compound	space group	functional	result
triclinic Be₆P₃N	P1, triclinic	DFT-r2SCAN	cell volume V (40 atoms) 509.6 Å³; volume per atom 12.74 Å³
BaPd2P4	I4/mmm	DFT-r2SCAN	cell volume V (Z = 2) 279.3 Å³; volume per atom 19.95 Å³
monoclinic CrMoO₆	Pm, monoclinic	LDA+U	cell volume V 90.76 Å³; number of atoms in the cell 8
orthorhombic Au₁₂In₃Sb	Fmm2, orthorhombic	DFT-PBEsol	cell volume V 1162 Å³; number of formula units Z 4
hexagonal YMn₆Sn₂Ge₄	P-6m2, hexagonal	TPSS	cell volume V 196.9 Å³; number of atoms in the cell 13
rhombohedral LuAlO₃	R3c, rhombohedral	DFT-r2SCAN	cell volume V (hexagonal axes) 300.3 Å³; number of formula units Z 6
monoclinic SnHg₂Zn₃Se₆	C2, monoclinic	DFT-r2SCAN	cell volume V (24 atoms) 521.5 Å³; volume per atom 21.73 Å³
rhombohedral KCeSe₂	R-3m, rhombohedral	r2SCAN+rVV10	cell volume V (hexagonal axes) 373.4 Å³; number of formula units Z 3
monoclinic In₂GaBN₄	Cm, monoclinic	PET-OMat-S (machine-learned potential)	cell volume V (16 atoms) 193.9 Å³
monoclinic TiCo₂Al₅	P2/m, monoclinic	DFT-PBEsol	cell volume V (Z = 1) 109.2 Å³
monoclinic Li₂ReO₃	C2/m, monoclinic	DFT-r2SCAN	cell volume V (24 atoms) 208.1 Å³
MoSSe	Cm	PET-MAD-S 1.6+D3(BJ) (machine-learned potential)	cell volume V (Z = 4) 231.5 Å³; volume per atom 19.30 Å³
tetragonal NiPd₄Ag	P4/mmm, tetragonal	DFT-r2SCAN	cell volume V (6 atoms) 87.72 Å³
tetragonal LuScIn₂	P4/mmm, tetragonal	GAM	cell volume V 98.76 Å³; number of formula units Z 1; volume per atom 24.69 Å³
TaMoSi	Pnma	DFT-r2SCAN	cell volume V (12 atoms) 184.5 Å³; volume per atom 15.37 Å³
tetragonal PtNiGa₂	P4/mmm, tetragonal	DFT-r2SCAN	cell volume V (4 atoms) 53.67 Å³; volume per atom 13.42 Å³